Calculated properties

compound; space group; system; theory; remark; result
MgCdS2; I-42d, no. 122; -; r²SCAN; -; "stiffness coefficient c11 73.6 GPa; stiffness coefficient c12 53.1 GPa; stiffness coefficient c13 53.0 GPa; stiffness coefficient c33 74.3 GPa; stiffness coefficient c44 28.4 GPa; stiffness coefficient c66 28.5 GPa"
In2(PCl3)(PF6)2; R3; -; r2SCAN+rVV10; -; formation energy -2.27 eV/atom
AlCrSe3; Pnma, no. 62; 300 K; r²SCAN; -; "median group velocity of heat-carrying phonons along the direction of highest thermal conductivity 1.9 km/s; median phonon lifetime (heat-carrying modes, κ_max direction) 30 ps"
MgSeO3; Pnma, no. 62; -; r²SCAN; -; "b-axis electron effective mass 0.87 m_e; electron m* (∥ a) 1.9 m_e; c-axis electron effective mass 2.6 m_e"
Hf3O3N2; Cm, no. 8; Cl(O), Wyckoff position 2a (0.81, 0, 0.32); r2SCAN with HSE06 band edges; -; "zero-phonon transition energy for hole capture by the q = 0 defect 3.54 eV; relaxation energy for hole capture in charge state 0 0.97 eV; average vibrational quantum for hole capture by a center of charge 0 44 meV; lower bound on the Huang–Rhys factor S for hole capture in charge state 0 21.9; ΔEb (classical, nonradiative hole capture, q = 0) 1.69 eV; photoluminescence peak energy for radiative recombination of a valence-band hole with the defect in charge state 0 2.57 eV"
In2Ga3AsP4; R3m, no. 160; -; PET-OMat-S+D3(BJ) (machine-learned potential); -; bulk elastic modulus 69 GPa
CaRh2As2; I4/mmm, no. 139; -; r²SCAN; -; "real permittivity ε′ at 633 nm 1.5; imaginary dielectric function ε2(633 nm) 17"
ScSi2O6; P-1, no. 2; -; r²SCAN; the magnetic order is undecided; "largest atom-resolved magnetic moment 0.57 Bohr magnetons; Js 0.05 T; energy advantage of parallel spin alignment over the best alternative arrangement 0.0 meV per magnetic atom"
SrLu2O4; Pnma, no. 62; La(Sr); r2SCAN with HSE06 band edges; further charges may be stable; "number of unpaired electrons (q = +1) 0.00; number of unpaired electrons (q = 0) 1"
MgTeO4; P2/c, no. 13; -; r²SCAN; -; specific heat at constant volume at 298 K 0.491 J/(g K)
aluminum tantalum oxide glass (Al0.95Ta0.05O1.55); -; -; r2SCAN+rVV10; "a learned potential made the glass; this method failed its lab check; its conductivities tend to be low"; Allen–Feldman κ at 600 K 1.74 W/m·K
TaMo3; C2/m, no. 12; -; vdW-DF3-opt2; doubtful: it includes the strain energy of another functional's geometry; formation energy -0.12 eV/atom
WMoSe4; P-6m2, no. 187; Se(Mo); r2SCAN+rVV10 with HSE06 band edges; further charges may be stable; "acceptor ionization energy (-/0) 0.63 eV; acceptor level (-/0) below Ec 0.79 eV; double acceptor level (2-/-) above Ev 1.29 eV; double acceptor level (2-/-) below Ec 0.13 eV"
C12H13O9Rb; P-1, no. 2; -; r2SCAN+rVV10; -; bulk elastic modulus 24 GPa
WSe2; P63/mmc; V migration by the interstitial mechanism, bulk 2H, charge +2, unpaired electrons: 3; HSE06; "r2SCAN's barrier changed by -0.15 eV from the smaller supercell to the larger, so it may not be converged in the cell's size; In r2SCAN, at the lowest form or the saddle, the supercell's whole layers have slid past each other by 0.3 Å, which one atom in a real crystal can't cause, so the real barrier may differ"; 2D migration barrier in the (0 0 1) plane 1.31 eV
FeCu2; P21/m; +3% shear strain between [100] and [010]; r²SCAN; not the ground state; magnetic moment 0.00 Bohr magnetons per atom
CaEuReH6; F-43m, no. 216; -; r²SCAN; -; "magnetic moment at the Eu site 6.49 Bohr magnetons; magnetic moment at the Re site -0.23 Bohr magnetons"
CoNi4Zn3; P4/mmm, no. 123; -; r²SCAN; -; "number of 3d electrons per cobalt atom in filled states 7.7; barycentre of the filled part of the Co 3d band referenced to the Fermi energy -3.13 eV; number of 3d electrons per nickel atom in filled states 9.0; barycentre of the filled part of the Ni 3d band referenced to the Fermi energy -1.93 eV; number of 3d electrons per zinc atom in filled states 10; barycentre of the filled part of the Zn 3d band referenced to the Fermi energy -7.50 eV"
Mg2Mn3O8; C2/m, no. 12; -; HSE06; -; calculated band gap 3.78 eV
SnCSi6; Pmm2, no. 25; -; HSEsol; -; bulk elastic modulus 101 GPa
high-temperature monoclinic BiPO4; -; mobile electrons; r2SCAN with spin–orbit coupling; -; "thermoelectric power at 300 K and a carrier density of 1e+18 cm⁻³ -684 μV K⁻¹; thermoelectric power at 300 K and a carrier density of 1e+19 cm⁻³ -487 μV K⁻¹; thermoelectric power at 300 K and a carrier density of 1e+20 cm⁻³ -294 μV K⁻¹; thermoelectric power at 300 K and a carrier density of 1e+21 cm⁻³ -125 μV K⁻¹"
Al2Te5; C2/m, no. 12; 600 K; r2SCAN+rVV10; -; "heat-carrier mean free path (median) 9.8 nm; median group velocity of heat-carrying phonons 1.5 km/s; median relaxation time of heat-carrying phonons 7.2 ps"
C40 VSi2; -; Va(Si)^0, silicon chemical potential at its upper limit; r²SCAN; -; defect formation enthalpy ΔHf 2.26 eV
AuAlTe2; Pccm, no. 49; positive charge carriers (holes); r2SCAN with spin–orbit coupling; -; "thermoelectric power at 300 K and a carrier density of 1e+18 cm⁻³ 418 μV K⁻¹; thermoelectric power at 300 K and a carrier density of 1e+19 cm⁻³ 227 μV K⁻¹; thermoelectric power at 300 K and a carrier density of 1e+20 cm⁻³ 82 μV K⁻¹; thermoelectric power at 300 K and a carrier density of 1e+21 cm⁻³ 38 μV K⁻¹"